Simulation summary

r2SCAN+D3(BJ) gives alpha-SnO (P4/nmm) a unit cell volume (Z = 2) of 68.91 Å³ and a volume per atom of 17.23 Å³.
r2SCAN+D3(BJ)-ATM predicts that ScInOSe₂ (P4/nmm, No. 129) has a unit cell volume (Z = 2) of 202.4 Å³.
r²SCAN predicts that Li2LaAlSe4 (I-42m) has a cell volume V of 367.4 Å³ and a number of atoms in the cell of 16.
r2SCAN+rVV10 predicts that Ba₂Mg₃O₅ (Pmmn, No. 59) has a cell volume (Z = 2) of 276.6 Å³ and a volume per atom of 13.83 Å³.
SCAN+rVV10 gives ZnScIrPt (F-43m, No. 216) a cell volume V (Z = 4) of 237.4 Å³.
PBEsol gives Na₂LiO₉ (Imm2, No. 44) a conventional cell volume (24 atoms) of 283.5 Å³.
HSE06 gives Mg₂Zn₃S₃O₂ (P1, No. 1) a volume of the unit cell of 166.4 Å³ and a number of formula units Z of 1.
r²SCAN gives SrCa2SSe2 (Immm) a unit-cell volume (Z = 2) of 319.5 Å³.
HSE06 predicts that CaO₂ (calcium peroxide) (Cmcm, No. 63) has a unit cell volume of 171.6 Å³ and a number of formula units Z of 4.
PBE predicts that ScCo₃ (Pm-3m, No. 221) has a volume of the conventional unit cell (Z = 1) of 51.48 Å³.
MACE-MPA-0 (machine-learned potential) predicts that cubic perovskite potassium bismuthate (Pm-3m, No. 221) has a volume of the unit cell (Z = 1) of 79.93 Å³ and a volume per atom of 15.99 Å³.
PBE gives Ta5WOs3Cu (R3m) a cell volume V (hexagonal axes) of 486.6 Å³ and a number of atoms in the cell of 30.